DFT results

| crystal | space group | functional | result |
|---|---|---|---|
| BaB$_{6}$ | Pm$\bar{3}$m, #221 | r²SCAN+rVV10 | unit cell volume (Z = 1) 77.35 Å³ |
| MgSc$_{2}$SiSe$_{6}$ | P$\bar{1}$, #2 | r²SCAN+rVV10 | unit cell volume 489.0 Å³; number of atoms in the cell 20 |
| LiTlO$_{2}$ | R$\bar{3}$m, #166 | r²SCAN+rVV10 | unit cell volume (hexagonal axes, Z = 3) 140.6 Å³ |
| Li2AgSb | F-43m | r2SCAN meta-GGA | unit cell volume (16 atoms) 287.7 Å³; volume per atom 17.98 Å³ |
| Y$_{2}$Te$_{3}$ | Fddd, #70 | r²SCAN+rVV10 | unit cell volume 2769 Å³; number of formula units Z 16 |
| MoRh | Cmmm, #65 | rev-vdW-DF2 | unit cell volume (4 atoms) 57.99 Å³ |
| Rb4Li4SeSTe2 | I4mm | DFT (PBEsol) | unit cell volume 669.7 Å³; number of formula units Z 2 |
| La$_{2}$O$_{2}$(SO$_{4}$) | C2/c, #15 | MS2 | unit cell volume (Z = 4) 490.0 Å³ |
| YMoN3 | P21/m | DFT (PBEsol) | unit cell volume (Z = 2) 150.8 Å³; volume per atom 15.08 Å³ |
| Mg$_{3}$Au$_{6}$In | P2$_{1}$/m, #11 | DFT (PBEsol) | unit cell volume 351.4 Å³; number of formula units Z 2 |
| YLuAl₂O₆ | R32, No. 155 | MACE-MPA-0 (machine-learned potential) | unit cell volume (hexagonal axes, 30 atoms) 305.5 Å³ |
| Cu4ZrSnO6 | Cm | MACE-MPA-0 (machine-learned potential) | unit cell volume 313.8 Å³; number of atoms in the cell 24 |